First-principles data

NaZnAsO4 (space group P63, no. 173) by r²SCAN → m_e* 0.43 m_0